Computed values

[r2SCAN] orthorhombic Ge4Y5 (No. 64): 11 component of the elastic stiffness tensor in Voigt notation = 163 GPa, 12 component of the elastic stiffness tensor in Voigt notation = 35.1 GPa, 13 component of the elastic stiffness tensor in Voigt notation = 35.9 GPa, 22 component of the elastic stiffness tensor in Voigt notation = 149 GPa, 23 component of the elastic stiffness tensor in Voigt notation = 34.8 GPa, 33 component of the elastic stiffness tensor in Voigt notation = 150 GPa
[r2SCAN+rVV10] monoclinic AsGe2S2 (No. 12) (remark: elastically unstable): 11 component of the elastic stiffness tensor in Voigt notation = 27.1 GPa, 12 component of the elastic stiffness tensor in Voigt notation = 15.1 GPa, 13 component of the elastic stiffness tensor in Voigt notation = 11.0 GPa, 22 component of the elastic stiffness tensor in Voigt notation = 118 GPa, 23 component of the elastic stiffness tensor in Voigt notation = 26.4 GPa, 33 component of the elastic stiffness tensor in Voigt notation = 35.3 GPa
[r2SCAN+rVV10] monoclinic Te4Zr3 (No. 12): 11 component of the elastic stiffness tensor in Voigt notation = 121 GPa, 12 component of the elastic stiffness tensor in Voigt notation = 35.9 GPa, 13 component of the elastic stiffness tensor in Voigt notation = 35.2 GPa, 22 component of the elastic stiffness tensor in Voigt notation = 104 GPa, 23 component of the elastic stiffness tensor in Voigt notation = 46.3 GPa, 33 component of the elastic stiffness tensor in Voigt notation = 132 GPa
[r2SCAN] BiB3O6 (Pca21): 11 component of the elastic stiffness tensor in Voigt notation = 320 GPa, 12 component of the elastic stiffness tensor in Voigt notation = 58.4 GPa, 13 component of the elastic stiffness tensor in Voigt notation = 71.5 GPa, 22 component of the elastic stiffness tensor in Voigt notation = 315 GPa, 23 component of the elastic stiffness tensor in Voigt notation = 47.5 GPa, 33 component of the elastic stiffness tensor in Voigt notation = 349 GPa
[r2SCAN+rVV10] monoclinic AsLa4N2Sb2 (No. 12): 11 component of the elastic stiffness tensor in Voigt notation = 62.1 GPa, 12 component of the elastic stiffness tensor in Voigt notation = 23.7 GPa, 13 component of the elastic stiffness tensor in Voigt notation = 19.2 GPa, 22 component of the elastic stiffness tensor in Voigt notation = 91.0 GPa, 23 component of the elastic stiffness tensor in Voigt notation = 43.2 GPa, 33 component of the elastic stiffness tensor in Voigt notation = 65.7 GPa
[r2SCAN+rVV10] orthorhombic Cs2Se (No. 62): 11 component of the elastic stiffness tensor in Voigt notation = 13.5 GPa, 12 component of the elastic stiffness tensor in Voigt notation = 12.9 GPa, 13 component of the elastic stiffness tensor in Voigt notation = 10.2 GPa, 22 component of the elastic stiffness tensor in Voigt notation = 24.4 GPa, 23 component of the elastic stiffness tensor in Voigt notation = 13.6 GPa, 33 component of the elastic stiffness tensor in Voigt notation = 27.4 GPa
[r2SCAN+rVV10] InPSe2S2 (C2): 44 component of the elastic stiffness tensor in Voigt notation = 20.4 GPa, 55 component of the elastic stiffness tensor in Voigt notation = 16.1 GPa, 66 component of the elastic stiffness tensor in Voigt notation = 23.2 GPa, 15 component of the elastic stiffness tensor in Voigt notation = -3.6 GPa, 25 component of the elastic stiffness tensor in Voigt notation = -1.3 GPa, 35 component of the elastic stiffness tensor in Voigt notation = -2.0 GPa
[r2SCAN] MgAg6In (Amm2): 44 component of the elastic stiffness tensor in Voigt notation = 11.5 GPa, 55 component of the elastic stiffness tensor in Voigt notation = 23.5 GPa, 66 component of the elastic stiffness tensor in Voigt notation = 17.6 GPa
[r2SCAN] orthorhombic Ag3Al2Ca (No. 65): 11 component of the elastic stiffness tensor in Voigt notation = 147 GPa, 12 component of the elastic stiffness tensor in Voigt notation = 45.6 GPa, 13 component of the elastic stiffness tensor in Voigt notation = 44.4 GPa, 22 component of the elastic stiffness tensor in Voigt notation = 122 GPa, 23 component of the elastic stiffness tensor in Voigt notation = 53.0 GPa, 33 component of the elastic stiffness tensor in Voigt notation = 170 GPa
[r2SCAN+rVV10] C11H11NO5Zn (P-1): 44 component of the elastic stiffness tensor in Voigt notation = 3.8 GPa, 55 component of the elastic stiffness tensor in Voigt notation = 18.2 GPa, 66 component of the elastic stiffness tensor in Voigt notation = 24.3 GPa, 14 component of the elastic stiffness tensor in Voigt notation = 0.3 GPa, 15 component of the elastic stiffness tensor in Voigt notation = 3.3 GPa, 16 component of the elastic stiffness tensor in Voigt notation = 13.9 GPa
[r2SCAN] Hf4AgAuN2 (Amm2): 11 component of the elastic stiffness tensor in Voigt notation = 342 GPa, 12 component of the elastic stiffness tensor in Voigt notation = 108 GPa, 13 component of the elastic stiffness tensor in Voigt notation = 135 GPa, 22 component of the elastic stiffness tensor in Voigt notation = 336 GPa, 23 component of the elastic stiffness tensor in Voigt notation = 83.9 GPa, 33 component of the elastic stiffness tensor in Voigt notation = 291 GPa
[r2SCAN] monoclinic ClCrO3Rb (No. 14): 11 component of the elastic stiffness tensor in Voigt notation = 23.4 GPa, 12 component of the elastic stiffness tensor in Voigt notation = 10.4 GPa, 13 component of the elastic stiffness tensor in Voigt notation = 7.5 GPa, 22 component of the elastic stiffness tensor in Voigt notation = 37.4 GPa, 23 component of the elastic stiffness tensor in Voigt notation = 7.8 GPa, 33 component of the elastic stiffness tensor in Voigt notation = 31.2 GPa
[r2SCAN+U] monoclinic Ca2CrO6Ta (No. 11): 46 component of the elastic stiffness tensor in Voigt notation = -0.6 GPa
[r2SCAN] monoclinic AgAuBaF6 (No. 5): 46 component of the elastic stiffness tensor in Voigt notation = -0.3 GPa
[r2SCAN+rVV10] cubic MgPo (No. 216): 11 component of the elastic stiffness tensor in Voigt notation = 42.2 GPa, 12 component of the elastic stiffness tensor in Voigt notation = 29.0 GPa, 44 component of the elastic stiffness tensor in Voigt notation = 15.8 GPa
[r2SCAN+rVV10] orthorhombic InSe3YZn (No. 63): 11 component of the elastic stiffness tensor in Voigt notation = 80.8 GPa, 12 component of the elastic stiffness tensor in Voigt notation = 23.3 GPa, 13 component of the elastic stiffness tensor in Voigt notation = 13.8 GPa, 22 component of the elastic stiffness tensor in Voigt notation = 38.5 GPa, 23 component of the elastic stiffness tensor in Voigt notation = 12.7 GPa, 33 component of the elastic stiffness tensor in Voigt notation = 85.2 GPa
[r2SCAN] monoclinic Ag2CaF6Mg (No. 14): 46 component of the elastic stiffness tensor in Voigt notation = 4.4 GPa
[r2SCAN] orthorhombic Al4BaS7 (No. 31): 11 component of the elastic stiffness tensor in Voigt notation = 59.1 GPa, 12 component of the elastic stiffness tensor in Voigt notation = 22.1 GPa, 13 component of the elastic stiffness tensor in Voigt notation = 17.3 GPa, 22 component of the elastic stiffness tensor in Voigt notation = 73.0 GPa, 23 component of the elastic stiffness tensor in Voigt notation = 15.2 GPa, 33 component of the elastic stiffness tensor in Voigt notation = 77.8 GPa
[r2SCAN] orthorhombic NiZn2Zr (No. 59): 44 component of the elastic stiffness tensor in Voigt notation = 48.8 GPa, 55 component of the elastic stiffness tensor in Voigt notation = 52.7 GPa, 66 component of the elastic stiffness tensor in Voigt notation = 78.0 GPa
[r2SCAN+rVV10] monoclinic SbSn2Te3Y6 (No. 12): 44 component of the elastic stiffness tensor in Voigt notation = 63.3 GPa, 55 component of the elastic stiffness tensor in Voigt notation = 32.1 GPa, 66 component of the elastic stiffness tensor in Voigt notation = 28.4 GPa, 15 component of the elastic stiffness tensor in Voigt notation = 16.1 GPa, 25 component of the elastic stiffness tensor in Voigt notation = -7.9 GPa, 35 component of the elastic stiffness tensor in Voigt notation = -6.5 GPa
[r2SCAN] monoclinic Cd5HgO6 (No. 12): 46 component of the elastic stiffness tensor in Voigt notation = -11.1 GPa
[r2SCAN] orthorhombic AgBaMg2 (No. 63): 44 component of the elastic stiffness tensor in Voigt notation = 13.4 GPa, 55 component of the elastic stiffness tensor in Voigt notation = 26.8 GPa, 66 component of the elastic stiffness tensor in Voigt notation = 18.6 GPa
[r2SCAN+rVV10] monoclinic C9H17NO4 (No. 4): 44 component of the elastic stiffness tensor in Voigt notation = 14.9 GPa, 55 component of the elastic stiffness tensor in Voigt notation = 8.2 GPa, 66 component of the elastic stiffness tensor in Voigt notation = 12.8 GPa, 15 component of the elastic stiffness tensor in Voigt notation = -1.6 GPa, 25 component of the elastic stiffness tensor in Voigt notation = 1.4 GPa, 35 component of the elastic stiffness tensor in Voigt notation = -0.7 GPa
[r2SCAN] monoclinic GaPt4Si3 (No. 6): 46 component of the elastic stiffness tensor in Voigt notation = 2.2 GPa